First-principles data

BEEF-vdW gives β-Cu2HgI4 a formation energy from the elements of -0.4 eV/atom.